DFT results

According to r2SCAN, trigonal Ba3Lu2MoO9 (barium lutetium molybdenum oxide) (#164) has a lutetium electric field gradient (Vzz) of 0.086 ×10²¹ V/m², a η of the EFG at Lu of 0.00, an abs(CQ) for Lu of 7.27 MHz, a max. NQR freq. (Lu) of 1.56 MHz, a molybdenum electric field gradient (Vzz) of 1.45 ×10²¹ V/m² and a η of the EFG at Mo of 0.00. At the r2SCAN level, orthorhombic intermetallic NbRuCoPt (#47) (biaxially strained by +3% in the (001) plane) shows a mean density of states in a window of roughly ±0.2 eV centred on EF of 0.762 states/eV per atom, a ⟨vF⟩ of 3.461 10⁵ m/s, a ΔE vs. the undeformed cell of 34.58 meV atom⁻¹ and a mean in-plane stress (negative in compression) of 12.50 GPa. According to r²SCAN+D3(BJ), monoclinic intermetallic CaCu2Sn2 (#12) has a volume of 20.7 Å³ per atom. According to HSE06, Cl on N's site in amorphous Si3N4 (remark: this method failed its lab check in oxides; a learned potential made the glass) has a std. dev. of the +2/+1 charge transition level (above VBM, over sites) of 0.47 eV, a std. dev. of the +1/0 charge transition level (above VBM, over sites) of 0.67 eV and a std. dev. of the +2/0 charge transition level (above VBM, over sites) of 0.42 eV. According to PBEsol, trigonal HfTi2GeC4 (#156) has a G_Hill of 55.65 GPa, a polycrystalline Young's modulus (Hill) of 149.9 GPa, a C11 of 263.7 GPa, a C12 of 131.7 GPa and a C13 of 126.5 GPa. At the r2SCAN level, URh6Si4 (P-6m2) shows a plasma energy of 3.00 eV, a Fermi-surface rms average of vF of 3.99 ×10⁵ m/s, an electrical resistivity times electron MFP of 23.1 ×10⁻¹⁶ Ω m², a plasma frequency along the direction where it is lowest of 2.81 eV, a maximum plasma energy ħω_p of 3.35 eV and a resistivity–mean free path product along the best axis of 19.5 ×10⁻¹⁶ Ω m². At the r2SCAN level, cubic Ta4Co2C (tantalum cobalt carbide) (#227) shows a volume dependence of the magnetic moment, ∂ln m/∂ln V of 1.85 and a B of 246 GPa. According to r2SCAN, monoclinic Ag2Au3Ge (silver gold germanide) (#11) has a density of states at the Fermi energy including spin-orbit interaction of 0.24 per eV per atom. At the r2SCAN level, monoclinic Cs3Ba(AsO4)2 (#12) shows a ΔE_hull of 61 meV atom⁻¹, an atomisation energy per atom of 4.24 eV atom⁻¹ and a calculated density of 4.68 g/cm³. At the G0W0@r²SCAN level, orthorhombic Mg2ZrO4 (magnesium zirconium oxide) (#55) shows a calculated Eg (G0W0) of 6.56 eV. At the r²SCAN+rVV10 level, Pnma Ca2GeO4(101) on F-43m InSb(100) shows a W_sep of 0.961 J/m^2, a shortest interatomic distance across the interface of 2.09 Å and an interfacial dipole shift of -2.04 eV. At the r²SCAN+rVV10 level, monoclinic LiTl2AcCl6 (lithium thallium actinium chloride) (#14) shows a lithium electric field gradient (Vzz) of -0.015 ×10²¹ V/m², a η of the EFG at Li of 0.68, an abs(CQ) for Li of 0.015 MHz, a max. NQR freq. (Li) of 0.008 MHz, a thallium electric field gradient (Vzz) of -3.94 ×10²¹ V/m² and a η of the EFG at Tl of 0.23. According to SevenNet-l3i5 (machine-learned potential), Sc3Zn2Ga (P4/mmm) has a ΔHf of -0.48 eV atom⁻¹. At the Boltzmann equation in PET-MAD, on a structure that the potential relaxed and DFT didn't, with K's mass set to 132.9 level, orthorhombic KBeP (potassium beryllium phosphide) (#62) (temperature: 300, mass of: K, mass: 132.9) shows a relative coherence contribution to the lattice thermal conductivity at 300 K (BTE, machine-learned potential, mass of one element modified) of 3.00 %, a four-phonon scattering fraction for heat-carrying phonons at 300 K (BTE, MLIP, one element's mass changed) of 14.0 %, a phonon mean free path at 50% cumulative lattice thermal conductivity at 300 K (BTE, machine-learning potential, one element's mass changed) of 8.9 nm, an a-axis phonon thermal conductivity κph at T = 300 K (Boltzmann transport, machine-learned force field, one element's mass artificially changed) of 0.77 W m⁻¹ K⁻¹, a κL along b at 300 K (BTE, MLIP, one element's mass modified) of 9.23 W m⁻¹ K⁻¹ and a κ_lat,c (300 K, BTE, ML potential, mass substitution on one element) of 0.82 W m⁻¹ K⁻¹. At the r2SCAN level, hexagonal Co7As (cobalt arsenide) (#187) shows a ΔHf of 0.07 eV atom⁻¹. At the r2SCAN level, monoclinic C18H8F2S2 (#14) shows an Eg (r2SCAN, no SOC) of 2.55 eV. At the r2SCAN level, SnSi7C2Ge6 (Imm2) shows a lowest optical-branch frequency at the BZ center (negative for an imaginary mode) of 45.42 1/cm. At the HSE06 + spin-orbit coupling level, electrons in CsH2AsO4 (Fdd2) shows a Seebeck coefficient at 600 K and a carrier concentration of 1e+18 cm⁻³ of -492 μV/K, a Seebeck coefficient at 600 K and a carrier concentration of 1e+19 cm⁻³ of -296 μV/K and a Seebeck coefficient at 600 K and a carrier concentration of 1e+20 cm⁻³ of -123 μV/K. At the r2SCAN level, tetragonal intermetallic Zr3NbPd2 (#123) shows a cell length a of 3.398 Å, a c-axis lattice parameter of 9.924 Å, a calculated density of 8.395 g/cm³, an average nearest-neighbor distance ⟨dNN⟩ of 2.893 Å and a minimum distance between any two atoms of 2.858 Å. At the r2SCAN level, orthorhombic Gd3InO6 (gadolinium indium oxide) (#36) (at 600 kelvin) shows a κL along a in a single 100 nm grain of 1.7 W m⁻¹ K⁻¹, an intragrain lattice thermal conductivity along b for a grain size of 100 nm of 1.7 W m⁻¹ K⁻¹ and an intragranular κ_lat along the c axis (grain size 100 nm) of 2.2 W m⁻¹ K⁻¹. According to r2SCAN, monoclinic Mg2TaN3 (magnesium tantalum nitride) (#15) has a valence-band separation Ev1 − Ev2 of 0.37 eV. At the r²SCAN+rVV10 level, the (10-1) surface of Pd(NO3)2 (P21/c) (ending in half a plane of O over N, O, half a plane of O, half a plane of O, Pd, N, O, half a plane of O and 2 O) shows an outward relaxation of surface O atoms relative to the slab center of -0.52 Å. According to r2SCAN, orthorhombic intermetallic V2RuIr (#71) has a vanadium electric field gradient (Vzz) of -0.87 ×10²¹ V/m², a η of the EFG at V of 0.07, an abs(CQ) for V of 1.09 MHz, a max. NQR freq. (V) of 0.234 MHz and a ruthenium electric field gradient (Vzz) of 1.93 ×10²¹ V/m². According to HSE06 + spin-orbit coupling, electrons in barytocalcite BaCa(CO3)2 has a Seebeck coefficient at 300 K and a carrier concentration of 1e+18 cm⁻³ of -628 μV/K, a Seebeck coefficient at 300 K and a carrier concentration of 1e+19 cm⁻³ of -430 μV/K, a Seebeck coefficient at 300 K and a carrier concentration of 1e+20 cm⁻³ of -238 μV/K and a Seebeck coefficient at 300 K and a carrier concentration of 1e+21 cm⁻³ of -77 μV/K. At the r2SCAN level, orthorhombic Sr3Ru2O7 (strontium ruthenium oxide) (#68) (remark: the magnetic order is undecided) shows a highest magnetic moment on any atom of 1.12 Bohr magnetons, a saturation magnetization of 0.30 T, an absolute value of the spin polarization at EF of 100 % and a lowest energy among non-FM spin configurations, referenced to FM of 1 meV per magnetic atom. According to r2SCAN, a Sn atom occupying a Sb lattice site in trigonal Y2Pd6Sb3 (yttrium palladium antimonide) (#157) (1 of 9 replaced) has a mean density of states in a window of roughly ±0.4 eV centred on EF of 0.410 states/eV per atom. At the Boltzmann equation in the hybrid HSE06 level, Mg3ZnS4 (P-43m) shows an off-diagonal fraction κOD/κL at 300 K from phonon Boltzmann transport at the HSE06 level of 1.52 %, a ratio of maximum to minimum directional lattice thermal conductivity at 300 K from the Boltzmann transport equation with HSE06 of 1.00, a lowest principal lattice thermal conductivity κ_lat at T = 300 K with the HSE06 hybrid functional of 17.8 W m⁻¹ K⁻¹, a HSE06 mean relative line width of the phonon modes at 300 K from the Peierls-Boltzmann equation of 0.77 % and an average lattice thermal conductivity at 300 K from the Boltzmann transport equation (HSE06) of 17.81 W m⁻¹ K⁻¹. According to r2SCAN, PtPbSbO6 (P312) has a ΔHf of -1.11 eV atom⁻¹. According to r2SCAN, cubic intermetallic Sc4RhIn12 (#229) has a modulus of rigidity (G) of 31.3 GPa, a Young's modulus E of 82.2 GPa, a Poisson's ratio of 0.31, a calculated density of 7.19 g/cm³, a B of 72.6 GPa and a universal anisotropy index A^U of 0.09. At the r2SCAN level, SmFeB4 (Pbam) shows an iron electric field gradient (Vzz) of 0.70 ×10²¹ V/m² and a η of the EFG at Fe of 0.61. According to HSE06, the tetragonal intermetallic Nb8Co(100) surface (#139) (thickness t = 4.8 Å) has a net spin moment of 0.27 Bohr magnetons per atom. At the PET-MAD-S 1.6 (machine-learned potential) level, monoclinic Co3Ir2Si5 (cobalt iridium silicide) (#12) shows a volume of 11.9 Å³ per atom.